DFT results

In3AlSe5S (space group Pm) by r2SCAN+rVV10 → cell volume (10 atoms) 258.3 Å³
tetragonal Ga<sub>4</sub>PN<sub>2</sub>Sb (space group I-42m) by PET-OMAD-S (machine-learned potential) → cell volume (16 atoms) 270.6 Å³
orthorhombic URe<sub>2</sub> by r²SCAN → cell volume 436.8 Å³, number of formula units Z 8
CsAgIn2O4 (space group P-3m1) by r2SCANh → cell volume (8 atoms) 126.2 Å³, volume per atom 15.78 Å³
NbMoCSi (space group Pmn21) by r²SCAN → cell volume (Z = 2) 105.6 Å³
monoclinic ZrGeSi<sub>2</sub>O<sub>8</sub> (space group C2/m) by SevenNet-0 (machine-learned potential) → cell volume (Z = 2) 231.3 Å³
V4AuAlB2 (space group P-6m2) by MACE-MPA-0 (machine-learned potential) → cell volume 103.2 Å³, number of formula units Z 1, volume per atom 12.90 Å³
spinel Er<sub>2</sub>CdS<sub>4</sub> by GGA-PBE → cell volume 1412 Å³, number of atoms in the cell 56, volume per atom 25.21 Å³
tetragonal Ni<sub>5</sub>SnP (space group P4/mmm) by SevenNet-l3i5 (machine-learned potential) → cell volume 87.33 Å³, number of atoms in the cell 7
Na4Te2(CO3) (space group P-6m2) by r²SCAN → cell volume 209.7 Å³, number of atoms in the cell 10
tetragonal Ba<sub>2</sub>Pb<sub>2</sub>P<sub>2</sub>O (space group I4/mmm) by r²SCAN → cell volume (Z = 2) 394.9 Å³, volume per atom 28.20 Å³
orthorhombic MoPt<sub>2</sub> (space group Immm) by r2SCAN+SOC → cell volume (Z = 2) 90.53 Å³, volume per atom 15.09 Å³
rhombohedral CdHg<sub>3</sub>SeTe<sub>3</sub> (space group R3m) by LDA → cell volume (hexagonal axes) 775.7 Å³, number of formula units Z 3
half-Heusler LiZnAs (space group F-43m) by GGA-PBEsol → cell volume (12 atoms) 202.9 Å³
tetragonal EuCo<sub>4</sub>Sb<sub>3</sub> (space group P4/mmm) by MACE-MPA-0 (machine-learned potential) → cell volume (Z = 1) 151.4 Å³
monoclinic Y<sub>3</sub>Ni<sub>19</sub>B<sub>10</sub> (space group C2/m) by revTPSS → cell volume 641.3 Å³, number of atoms in the cell 64
hexagonal BiI (space group P6<sub>3</sub>/mmc) by PBE+D3(BJ) → cell volume 182.8 Å³, number of atoms in the cell 4
tetragonal RbAgO (space group I4/mmm) by GGA-PBEsol → cell volume (24 atoms) 572.4 Å³, volume per atom 23.85 Å³
tetragonal CdZn<sub>2</sub>HgS<sub>4</sub> (space group I-4) by PET-MAD-S 1.6 (machine-learned potential) → cell volume 358.6 Å³, number of formula units Z 2, volume per atom 22.41 Å³
orthorhombic ScPtIn<sub>2</sub> (space group Cmcm) by r²SCAN → cell volume (16 atoms) 330.1 Å³
hexagonal InP (space group P6<sub>3</sub>/mmc) by vdW-DF3-opt2 → cell volume (4 atoms) 84.95 Å³
trigonal V<sub>10</sub>Si<sub>6</sub>B (space group P-31m) by r²SCAN → cell volume 211.0 Å³, number of formula units Z 1, volume per atom 12.41 Å³
monoclinic LiMg<sub>2</sub>F<sub>5</sub> (space group C2/m) by r2SCAN+U → cell volume (Z = 2) 169.0 Å³, volume per atom 10.56 Å³
trigonal PtPbSbO<sub>6</sub> (space group P312) by r2SCAN+rVV10 → cell volume (9 atoms) 118.8 Å³
SrPd2P2 (space group I4/mmm) by PET-OMAD-S (machine-learned potential) → cell volume 171.5 Å³, number of formula units Z 2
Ti3BeB5 (space group Cmcm) by r²SCAN → cell volume 329.0 Å³, number of formula units Z 4, volume per atom 9.140 Å³
trigonal ordered Hf<sub>0.5</sub>Ti<sub>0.5</sub>Br<sub>3</sub> (space group P-31m) by r2SCAN+D3(BJ) → cell volume 234.3 Å³, number of atoms in the cell 8, volume per atom 29.29 Å³
rhombohedral TiTa<sub>3</sub>O<sub>6</sub> (space group R-3) by r2SCAN+U+rVV10 → cell volume (hexagonal axes) 775.8 Å³, number of formula units Z 6
SmMg5Tl3 (space group Amm2) by r²SCAN → cell volume 437.9 Å³, number of formula units Z 2
Y3SbS2 (space group Immm) by MACE-MPA-0 (machine-learned potential) → cell volume 289.3 Å³, number of formula units Z 2, volume per atom 24.11 Å³
KRbSn2I6 (space group P4/mmm) by GGA-PBEsol → cell volume 463.7 Å³, number of atoms in the cell 10
Rh3Al (space group I4/mmm) by r²SCAN → cell volume (8 atoms) 109.3 Å³